{"formula": "Bi2SiS5", "sg": "P2_12_12_1", "xc": "r2SCAN+rVV10", "volume per atom [Å³ per atom]": 26}